Computed values

Task: estimate the r²SCAN result for EuNbO4 (europium orthoniobate) in P2/c, no. 13.
Answer: unit-cell volume 152.2 Å³, number of atoms in the cell 12 and volume per atom 12.68 Å³

Q: What does PBE+D3 give for GeS2 (germanium disulfide) in P4_2/nmc, no. 137?
A: The volume of the unit cell (6 atoms) is 135.4 Å³.

Q: What does vdW-DF-C09 give for PdNiBi2 in P-3m1?
A: The unit cell volume (Z = 1) is 84.05 Å³.

Task: estimate the GGA-PBE result for Hf2Sn2Te3SSe4 in P1.
Answer: unit cell volume 446.0 Å³ and number of atoms in the cell 12

Q: What does r²SCAN give for ScTi2Co3 in P4/mmm, no. 123?
A: The unit cell volume is 84.36 Å³ and the number of atoms in the cell is 6.

Q: What does revPBE give for Nb3Sb in Pm-3n?
A: The unit cell volume (8 atoms) is 149.8 Å³.

Q: What does GGA-PBEsol give for ZrMo2NbN4 in P4/mmm, no. 123?
A: The conventional cell volume (8 atoms) is 84.02 Å³.

Task: estimate the r²SCAN result for Li2HfSe3 in C2/m, no. 12.
Answer: conventional cell volume 492.5 Å³, number of formula units Z 4 and volume per atom 20.52 Å³

Task: estimate the r2SCAN+rVV10 result for ZnBeS2 in P41212.
Answer: volume of the unit cell 278.6 Å³, number of formula units Z 4 and volume per atom 17.41 Å³

Q: What does r²SCAN give for BaTi2F10 in C2/c, no. 15?
A: The conventional cell volume is 711.9 Å³ and the number of atoms in the cell is 52.

Q: What does r²SCAN give for CuCd2MnS4 in I-42m, no. 121?
A: The conventional cell volume (Z = 2) is 352.0 Å³.

Q: What does r²SCAN give for ScTi2W in P4/mmm, no. 123?
A: The unit-cell volume is 74.20 Å³, the number of atoms in the cell is 4 and the volume per atom is 18.55 Å³.

Task: estimate the r²SCAN result for KCuS2 in Cmcm, no. 63.
Answer: unit cell volume (16 atoms) 467.8 Å³

Task: estimate the r²SCAN result for Y3ScGeBiTe2 in Pm, no. 6.
Answer: volume of the unit cell (8 atoms) 225.6 Å³

Q: What does r²SCAN give for Ti2Fe in I4/mmm?
A: The volume of the conventional unit cell is 84.30 Å³ and the number of formula units Z is 2.

Task: estimate the rev-vdW-DF2 result for HfSnS4 in C2/m, no. 12.
Answer: unit cell volume 272.8 Å³, number of formula units Z 2 and volume per atom 22.73 Å³

Task: estimate the GGA-PBEsol result for In4GaAs5 in R3m, no. 160.
Answer: unit cell volume (hexagonal axes, 30 atoms) 814.3 Å³

Q: What does r2SCAN+rVV10 give for PbY7Bi8Te24 in R3m?
A: The conventional cell volume (hexagonal axes) is 4204 Å³ and the number of formula units Z is 3.

Q: What does r2SCAN+rVV10 give for β-germanium diselenide?
A: The cell volume V is 1411 Å³, the number of formula units Z is 16 and the volume per atom is 29.40 Å³.

Task: estimate the r²SCAN result for Y2AgSi in Amm2, no. 38.
Answer: unit cell volume (8 atoms) 190.5 Å³

Q: What does r²SCAN give for SrBr2·H2O in Pnma, no. 62?
A: The cell volume (Z = 4) is 456.0 Å³.

Task: estimate the r2SCAN+D3(BJ)-ATM result for Ag4Au4Al in Cm, no. 8.
Answer: cell volume V 304.4 Å³, number of formula units Z 2 and volume per atom 16.91 Å³

Q: What does r2SCANh give for CuZn6Be6InS14 in R3, no. 146?
A: The cell volume (hexagonal axes) is 1473 Å³, the number of formula units Z is 3 and the volume per atom is 17.53 Å³.

Q: What does r2SCAN+D3(BJ) give for Ba4SbTe2I in I4/mmm?
A: The unit cell volume is 702.0 Å³, the number of atoms in the cell is 16 and the volume per atom is 43.88 Å³.

Task: estimate the GGA-PBEsol result for NbV4Rh in F-43m, no. 216.
Answer: unit cell volume (Z = 4) 333.6 Å³ and volume per atom 13.90 Å³

Task: estimate the GGA-PBEsol result for Pt2Pd7 in P-31m.
Answer: cell volume V (Z = 1) 131.7 Å³

Q: What does SevenNet-l3i5 (machine-learned potential) give for NbSi3C4 in P3m1, no. 156?
A: The cell volume is 90.89 Å³ and the number of atoms in the cell is 8.

Q: What does HSE03 give for PtNiAl2 in P4/mmm, no. 123?
A: The unit cell volume (Z = 1) is 52.31 Å³.

Task: estimate the GGA-PBEsol result for Ca2Pd6B in Fm-3m, no. 225.
Answer: unit-cell volume (Z = 4) 558.0 Å³ and volume per atom 15.50 Å³

Task: estimate the GGA-PBEsol result for Cs3RbK2Bi2 in P3m1.
Answer: unit-cell volume 403.1 Å³ and number of formula units Z 1

Task: estimate the LDA result for K2CdCl4 in C2/m, no. 12.
Answer: cell volume 343.3 Å³ and number of atoms in the cell 14

Q: What does PBEsol+U give for Hg2Zn2S3Te in P3m1?
A: The volume of the conventional unit cell is 190.2 Å³, the number of formula units Z is 1 and the volume per atom is 23.77 Å³.